DFT results

lanthanum palladium platinum silicide LaPdPt2Si2 in #164; r2SCAN meta-GGA; energy above hull (E_hull) 64 meV atom⁻¹; E_coh per atom 5.81 eV per atom; total DOS at the Fermi energy 0.38 per eV per atom; bare Sommerfeld coefficient 5.34 mJ/(mol K²); volumetric mass density 10.58 g cm⁻³; formation energy per atom including spin-orbit coupling -1.006 eV per atom
iridium indium boride Ir6InB5 in #12; r2SCAN meta-GGA; energy above hull (E_hull) 82 meV atom⁻¹; E_coh per atom 6.53 eV per atom; total DOS at the Fermi energy 0.35 per eV per atom; bare Sommerfeld coefficient 9.8 mJ/(mol K²); volumetric mass density 14.51 g cm⁻³; formation energy per atom including spin-orbit coupling -0.164 eV per atom
barium cobalt germanide Ba2CoGe in #8; PBEsol+DMFT; γ 13.804 mJ/(mol K²)
HfTi2 intermetallic in #191, fixed HfZr2 cell; PBEsol+DMFT; γ 8.733 mJ/(mol K²)
manganese neptunium oxide MnNpO4 in #65; r²SCAN+U; energy above hull (E_hull) 79 meV atom⁻¹; total DOS at the Fermi energy 0.16 per eV per atom; bare Sommerfeld coefficient 2.22 mJ/(mol K²); volumetric mass density 7.82 g cm⁻³; density of states at the Fermi level with spin-orbit coupling 0.15 per eV per atom
rhabdophane-type lanthanum phosphate (LaPO4); r2SCAN meta-GGA; molar heat capacity at constant volume at 50 K 19.8 J/(mol K); molar heat capacity at constant volume at 100 K 48.6 J/(mol K); molar heat capacity at constant volume at 200 K 82.2 J/(mol K); molar heat capacity at constant volume at 298 K 102.0 J/(mol K); molar heat capacity at constant volume at 600 K 130.8 J/(mol K); molar heat capacity at constant volume at 1000 K 142.2 J/(mol K); vs expt.: LaPO4 (P21/c): heat capacity = 101.55 J/(mol K) (298 K)
ScFe3Co8Ga4 in R-3m; r2SCAN meta-GGA; energy above hull (E_hull) 35 meV atom⁻¹; E_coh per atom 4.45 eV per atom; total DOS at the Fermi energy 0.42 per eV per atom; bare Sommerfeld coefficient 15.8 mJ/(mol K²); volumetric mass density 8.46 g cm⁻³
Cu5Sn4 alloyed with Zn at 2 of 15 Cu positions; r2SCAN meta-GGA; relative formation volume ΔVf/V_elements -4.98 %; ΔfH -0.0151 eV/atom; ΔE vs. competing phases 0.045 eV/atom